With SevenNet-l3i5 (machine-learned potential), we obtain for orthorhombic Sn3Si2 (space group Imm2, #44) a cell volume V of 581.1 Å³ and a number of formula units Z of 4.
With DFT (PBE), we obtain for tetragonal YOCl (space group P4/nmm, #129) a unit-cell volume (6 atoms) of 103.2 Å³.
Calculations on monoclinic GaIn5As2Sb4 (space group C2, #5) with SOGGA yield a unit cell volume of 743.5 Å³ and a number of atoms in the cell of 24.
Calculations on hexagonal Ga2Ag4ZrSc (space group P-6m2, #187) with DFT (PBEsol) yield a volume of the conventional unit cell (8 atoms) of 146.1 Å³.
With r2SCAN meta-GGA, we obtain for rhombohedral Hf3ZrC4 (space group R-3m, #166) a unit cell volume (hexagonal axes) of 302.3 Å³ and a number of formula units Z of 3.
Calculations on rock-salt HfN (space group Fm-3m) with DFT (PBE) yield a conventional cell volume of 92.08 Å³, a number of formula units Z of 4 and a volume per atom of 11.51 Å³.
With DFT (PBE), we obtain for hexagonal HfSiO4 (space group P6_3mc, #186) a cell volume V of 280.2 Å³, a number of atoms in the cell of 12 and a volume per atom of 23.35 Å³.
With revPBE0, we obtain for orthorhombic MgCs2Br3Cl (space group Immm, #71) a conventional cell volume (Z = 2) of 528.3 Å³ and a volume per atom of 37.74 Å³.
With DFT (PBEsol), we obtain for BaMoAsO6 (space group P312) (remark: doubtful) a volume of the unit cell (9 atoms) of 129.5 Å³ and a volume per atom of 14.39 Å³.
Calculations on orthorhombic Zn5S2Se2Te (space group Imm2, #44) with DFT (PBEsol) yield a volume of the unit cell of 441.5 Å³ and a number of formula units Z of 2.
Calculations on rhombohedral Sn6AuCu (space group R-3, #148) with r2SCAN meta-GGA yield a unit cell volume (hexagonal axes, Z = 3) of 586.8 Å³.
Calculations on orthorhombic ScHfSiGe (space group Pmn2_1, #31) with SevenNet-l3i5 (machine-learned potential) yield a volume of the conventional unit cell (Z = 2) of 146.7 Å³.
With r2SCAN meta-GGA, we obtain for monoclinic ZrBiBaRbCs2Te3 (space group P2_1/c, #14) a cell volume V (Z = 4) of 1844 Å³ and a volume per atom of 51.22 Å³.
Calculations on double perovskite WZnBa2O6 with DFT (PBEsol) yield a conventional cell volume of 529.5 Å³, a number of formula units Z of 4 and a volume per atom of 13.24 Å³.
With DFT (PBEsol), we obtain for rutile HfO2 (space group P4_2/mnm, #136) a unit cell volume (6 atoms) of 75.28 Å³.
Calculations on monoclinic Sn2MgSe5 (space group P2/c, #13) with r2SCAN+rVV10 yield a volume of the unit cell of 817.0 Å³ and a number of atoms in the cell of 32.
Calculations on orthorhombic InBiO3 (space group Pna2_1, #33) with r2SCAN meta-GGA yield a volume of the conventional unit cell (Z = 4) of 283.0 Å³.
Calculations on rock-salt TaC with r2SCAN+rVV10 yield a conventional cell volume (8 atoms) of 88.82 Å³ and a volume per atom of 11.10 Å³.
With SevenNet-0 (machine-learned potential), we obtain for rhombohedral ZnSiF6 (space group R-3, #148) a cell volume (hexagonal axes) of 287.2 Å³ and a number of formula units Z of 3.
With EAM (force field), we obtain for orthorhombic Fe2Pd3Co (space group Amm2, #38) a unit cell volume of 159.3 Å³ and a number of atoms in the cell of 12.
With rev-vdW-DF2, we obtain for tetragonal Mo5La (space group P4/mmm, #123) a cell volume V of 109.3 Å³ and a number of atoms in the cell of 6.
With MACE-MPA-0 (machine-learned potential), we obtain for tetragonal SnY5S4 (space group I4/m, #87) a volume of the unit cell of 460.3 Å³ and a number of atoms in the cell of 20.
With HSE06 hybrid DFT, we obtain for orthorhombic MnNb2Zr (space group Immm, #71) a unit cell volume of 136.6 Å³ and a number of atoms in the cell of 8.
With revPBE, we obtain for Li2O (space group Pn-3m) a unit cell volume (6 atoms) of 76.00 Å³ and a volume per atom of 12.67 Å³.
Calculations on Pd7Cd (space group Fm-3m) with HISS yield a cell volume of 491.9 Å³ and a number of formula units Z of 4.
With r2SCAN meta-GGA, we obtain for monoclinic TaSbO5 (space group Cc, #9) a unit cell volume of 329.3 Å³ and a number of formula units Z of 4.
Calculations on tetragonal K2TeCl4I2 (space group I4/mmm, #139) with DFT (PBEsol) yield a unit-cell volume (Z = 2) of 598.4 Å³.
Calculations on orthorhombic BiPbFr (space group Imm2, #44) with r2SCAN meta-GGA yield a volume of the conventional unit cell (12 atoms) of 550.5 Å³.
With r2SCAN meta-GGA, we obtain for monoclinic CsKNiC4N4 (space group C2/c, #15) a volume of the conventional unit cell of 856.2 Å³ and a number of formula units Z of 4.
With r2SCAN meta-GGA, we obtain for tetragonal Mg8Sb (space group I4/mmm, #139) a unit cell volume of 409.3 Å³ and a number of atoms in the cell of 18.
Calculations on trigonal Pb3S2Se (space group P-3m1, #164) with MACE-MPA-0 (machine-learned potential) yield a unit cell volume of 169.5 Å³ and a number of formula units Z of 1.
Calculations on cubic SrGeO3 with r2SCAN+D3 yield a unit cell volume (5 atoms) of 54.50 Å³.